DFT results

Within PBEsol line-up and work functions (HSE06 valence edge cancels), Rh/BeTe(1 ML)/Si(110) is found to have a Schottky pinning parameter S of 0.15.